First-principles data

[GGA-PBEsol] 3R-copper aluminum oxide: unit cell volume (hexagonal axes) = 120.3 Å³, number of atoms in the cell = 12
[GGA-PBEsol] W3Cu2Al4 (space group C222): volume of the conventional unit cell = 259.0 Å³, number of atoms in the cell = 18
[r2SCAN+U+rVV10] TlPbMn2Cl8 (space group P-3): cell volume = 332.0 Å³, number of formula units Z = 1, volume per atom = 27.67 Å³
[r2SCAN+rVV10] Sn5TeS4 (space group C2/m): unit cell volume = 512.6 Å³, number of formula units Z = 2
[r2SCAN+rVV10] MgCoNi (space group Amm2): unit cell volume = 309.6 Å³, number of atoms in the cell = 24
[GFN1-xTB (tight binding)] InGaAlP3 (space group Imm2): unit cell volume (Z = 2) = 277.7 Å³
[PET-OMat-S (machine-learned potential)] YRu2Ga2C (space group P4/mmm): volume of the unit cell = 92.82 Å³, number of formula units Z = 1
[DFT-LDA] V6RhNi (space group Pm-3): unit cell volume (Z = 1) = 99.00 Å³, volume per atom = 12.38 Å³
[GGA-PBEsol] Al4Sb3As (space group P-43m): unit-cell volume = 221.1 Å³, number of formula units Z = 1
[r²SCAN] CdBi3N (space group Pm-3m): unit cell volume = 122.8 Å³, number of formula units Z = 1
[N12] CsRb2Br3 (space group P-3m1): unit cell volume = 265.3 Å³, number of atoms in the cell = 6, volume per atom = 44.22 Å³
[r2SCAN+rVV10] LiBaSeF (space group P4/nmm): volume of the conventional unit cell (8 atoms) = 169.6 Å³, volume per atom = 21.20 Å³
[r2SCAN+rVV10+SOC] Na2YInI6 (space group R3): volume of the unit cell (hexagonal axes) = 1196 Å³, number of atoms in the cell = 30, volume per atom = 39.86 Å³
[GGA-PBEsol] GaAlNAs (space group P3m1): unit cell volume = 64.23 Å³, number of formula units Z = 1
[r²SCAN] lithium orthotantalate (space group C2/m): unit cell volume (16 atoms) = 148.7 Å³
[PET-OMAD-S (machine-learned potential)] YInC3N6 (space group Cm): unit cell volume = 264.5 Å³, number of atoms in the cell = 22
[AM05] SiC (space group R-3m): unit cell volume (hexagonal axes) = 132.4 Å³, number of formula units Z = 6
[PET-OMat-S (machine-learned potential)] Fe2Ni (space group P-3m1): volume of the conventional unit cell = 34.35 Å³, number of atoms in the cell = 3
[SevenNet-l3i5 (machine-learned potential)] YAuOSe (space group Cmme): unit-cell volume = 306.5 Å³, number of formula units Z = 4
[rev-vdW-DF2] WSeTe (space group P-3m1): volume of the conventional unit cell (Z = 2) = 137.8 Å³
[r²SCAN] BaGa6 (space group Cmmm): unit cell volume = 300.3 Å³, number of atoms in the cell = 14
[r²SCAN] PdCr2O4 (space group P-1): conventional cell volume = 77.70 Å³, number of formula units Z = 1
[HSE06+D3] lead fluorosilicate (space group R-3m): conventional cell volume (hexagonal axes) = 289.0 Å³, number of formula units Z = 3, volume per atom = 12.04 Å³
[PET-OMat (a learned potential that was trained on PBE), at its own relaxed structure and not DFT's] CsCl-type ScIr: unit cell volume (Z = 1) = 33.68 Å³